| compound | symmetry | method | result |
|---|---|---|---|
| Al6As3SbP2 | Cm | PET-OMAD-S (machine-learned potential) | volume of the unit cell 549.9 Å³; number of atoms in the cell 24 |
| K2CsSb | Fm-3m | BEEF-vdW | unit cell volume 697.3 Å³; number of atoms in the cell 16 |
| CuPt | P4/mmm | r²SCAN | cell volume 26.95 Å³; number of atoms in the cell 2 |
| FeK3O4 | Pnma | r²SCAN | conventional cell volume (32 atoms) 541.4 Å³ |
| rock salt SrSe | - | GGA-PBEsol | unit cell volume (8 atoms) 239.3 Å³ |
| hexagonal Mn3Ge | P6_3/mmc | r²SCAN | unit-cell volume (Z = 2) 113.2 Å³; volume per atom 14.15 Å³ |
| AcAlO3 | Pm-3m | r²SCAN | unit-cell volume 57.55 Å³; number of atoms in the cell 5 |
| Ti3Sc5N8 | R-3m | r²SCAN | cell volume (hexagonal axes) 505.4 Å³; number of atoms in the cell 48; volume per atom 10.53 Å³ |
| VAlO4 | P-1 | r²SCAN | cell volume V (Z = 2) 110.9 Å³; volume per atom 9.240 Å³ |
| Pt3RbCsS4 | Fmm2 | GGA-PBE | unit cell volume (Z = 4) 1019 Å³; volume per atom 28.29 Å³ |
| AgB | R-3m | BEEF-vdW | unit-cell volume (hexagonal axes, 12 atoms) 153.0 Å³ |
| TaS3 | P2_1/m | rVV10 | conventional cell volume (8 atoms) 150.6 Å³; volume per atom 18.82 Å³ |